Simulation summary

Q: What does r2SCAN with HSE06 band edges give for V_S in HP2-silicon disulfide (P2_1/c) (site 4e at 0.41 0.14 0.58)?
A: The E(2+/0) - E_VBM is 0.87 eV, the E_CBM - E(2+/0) is 3.00 eV, the E(0/-) - E_VBM is 3.41 eV, the E_CBM - E(0/-) is 0.45 eV, the E(-/2-) - E_VBM is 3.83 eV and the E_CBM - E(-/2-) is 0.03 eV.

Q: What does r2SCAN with HSE06 band edges give for Nb_Zr in tetragonal Hf3ZrO8 (I-42m)?
A: The E(0/-) - E_VBM is 4.42 eV.

Task: estimate the HSE06 result for Y_Ba in triclinic barium hexafluoroantimonate (P-1).
Answer: E(+/-) - E_VBM 5.18 eV and E_CBM - E(+/-) 2.20 eV

Q: What does r2SCAN+rVV10 with HSE06 band edges give for Cl vacancy in AlICl6 (P21) (site 2a at 0.2 0.04 0.32)?
A: The E(+/0) - E_VBM is 1.25 eV, the E_CBM - E(+/0) is 2.17 eV, the E(0/-) - E_VBM is 1.26 eV and the E_CBM - E(0/-) is 2.17 eV.

Task: estimate the r2SCAN with HSE06 band edges result for interstitial In in InTa(PO4)2(SO4) (Cc) (remark: further charges may be stable).
Answer: E(3+/+) - E_VBM 1.67 eV and E_CBM - E(3+/+) 3.37 eV

Task: estimate the HSE06 result for V_Sb in trigonal barium antimonate (P-31m).
Answer: E(4-/5-) - E_VBM 4.55 eV and E_CBM - E(4-/5-) 0.28 eV

Q: What does HSE06 give for interstitial O in BaNbSbO6 (P-31c)?
A: The E(0/2-) - E_VBM is 3.24 eV and the E_CBM - E(0/2-) is 0.96 eV.

Task: estimate the r2SCAN+rVV10 with HSE06 band edges result for N_Se in monoclinic Cd3Te2Se (Cc).
Answer: E(0/-) - E_VBM 0.05 eV and E_CBM - E(0/-) 1.42 eV

Task: estimate the r2SCAN with HSE06 band edges result for N_O in trigonal CsK2Ho(PO4)2 (P-3m1) (site 6i at 0.18 0.82 0.66) (remark: 4f levels left out).
Answer: E(+/0) - E_VBM 1.18 eV, E_CBM - E(+/0) 5.62 eV, E(0/-) - E_VBM 2.72 eV and E_CBM - E(0/-) 4.08 eV

Task: estimate the r2SCAN with HSE06 band edges result for Mn_Al in defect chalcopyrite HgAl2Se4 (I-4) (site 2c at 0 0.5 0.25) (remark: further charges may be stable).
Answer: E(2+/+) - E_VBM 0.26 eV, E_CBM - E(2+/+) 2.15 eV, E(+/0) - E_VBM 0.56 eV, E_CBM - E(+/0) 1.85 eV, E(0/-) - E_VBM 0.94 eV and E_CBM - E(0/-) 1.47 eV

Task: estimate the HSE06 result for Si on Hf's site next to a vacancy of Hf in HfSiO4 (I41/amd) (remark: the host may rearrange around Si_Hf–v_Hf(+3); the host may rearrange around Si_Hf–v_Hf(+2)).
Answer: E(3+/2+) - E_VBM 0.42 eV and E_CBM - E(3+/2+) 6.82 eV

Task: estimate the r2SCAN with HSE06 band edges result for O on As's site in CaGa2As2 (R-3m).
Answer: E(0/-) - E_VBM 0.01 eV, E_CBM - E(0/-) 0.39 eV, E(-/2-) - E_VBM 0.02 eV, E_CBM - E(-/2-) 0.37 eV, E(2-/3-) - E_VBM 0.05 eV and E_CBM - E(2-/3-) 0.34 eV